Within r2SCAN, rhombohedral Ir3NiCa2 (R-3m) is found to have an absorption of a small sphere in water (400 to 700 nm) of 14 μm²/μm³ and an absorption of a small sphere in water (700 to 1350 nm) of 2.7 μm²/μm³.
A substitutionally disordered alloy of MgSi(P0.1165As0.8835)2 (I-42d) was studied in r2SCAN, where its energy of formation equals -0.43 eV per atom.